Task: estimate the r2SCAN+rVV10 result for AgSbCl$_{4}$ [C2/c, No. 15].
Answer: electron effective mass m* 1.30 m₀

Task: estimate the r2SCAN+rVV10 result for C$_{8}$H$_{10}$F$_{3}$N$_{3}$O$_{4}$ [P1, No. 1].
Answer: electron effective mass m* 20.00 m₀

Task: estimate the DFT-r2SCAN result for HP-clinoenstatite MgSiO$_{3}$.
Answer: electron effective mass m* 0.43 m₀

Task: estimate the DFT-r2SCAN result for the lithium strontium yttrium sulfide LiSrYS$_{3}$ [C2/m, No. 12].
Answer: electron effective mass m* 0.45 m₀

Task: estimate the SOGGA result for TiSiO4 [I41md].
Answer: electron effective mass m* 1.84 m₀

Q: What does r2SCAN+rVV10 give for K2CeScSe4 [P2/m]?
A: The electron effective mass m* is 0.85 m₀.

Task: estimate the DFT-r2SCAN result for CaBiO(CO$_{3}$)F [Pcca, No. 54].
Answer: electron effective mass m* 0.54 m₀

Task: estimate the DFT-HSE06 result for the calcium aluminum selenide Ca$_{2}$Al$_{2}$Se$_{5}$ [Ima2, No. 46].
Answer: electron effective mass m* 0.39 m₀

Q: What does DFT-HSE06 give for Sr2NiReO6 [I4/m]?
A: The electron effective mass m* is 2.60 m₀.

Q: What does DFT-r2SCAN give for K$_{3}$CmSb$_{2}$O$_{6}$ [P-3m1, No. 164]?
A: The electron effective mass m* is 0.80 m₀.

Q: What does rVV10 give for HfTeSe$_{4}$ [P2/m, No. 10]?
A: The electron effective mass m* is 0.16 m₀.

Task: estimate the DFT-r2SCAN result for SrPrCuSe$_{2}$S [Cmcm, No. 63].
Answer: electron effective mass m* 0.60 m₀

Q: What does r2SCAN+rVV10 give for the rubidium sodium lutetium iodide Rb$_{2}$NaLuI$_{6}$ [Fm-3m, No. 225]?
A: The electron effective mass m* is 1.30 m₀.

Task: estimate the DFT-PBEsol result for the lutetium tantalum oxide LuTaO$_{4}$ [Cmc2$_{1}$, No. 36] (+3% [001] uniaxial strain, lateral dimensions fixed).
Answer: electron effective mass m* 1.68 m₀

Q: What does DFT-r2SCAN give for M-TbTaO4?
A: The electron effective mass m* is 1.50 m₀.

Q: What does DFT (LDA) give for In$_{3}$Ga$_{3}$Se$_{2}$STe$_{3}$ [P1, No. 1]?
A: The electron effective mass m* is 0.20 m₀.